r2SCAN run on ZnIr4Hf2Sc (space group R-3m) finished: Re(ε) at 633 nm = 0.78, dielectric loss factor ε″ at 633 nm wavelength = 13
r2SCAN run on AgPt3 (space group P4/mmm) finished: Re(ε) at 633 nm = -18, dielectric loss factor ε″ at 633 nm wavelength = 22
r2SCAN run on NiVZr2 (space group P4/mmm) finished: Re(ε) at 633 nm = -1.9, dielectric loss factor ε″ at 633 nm wavelength = 23
r2SCAN run on Ga3Zn2Y2 (space group Cmcm) finished: Re(ε) at 633 nm = 9.1, dielectric loss factor ε″ at 633 nm wavelength = 26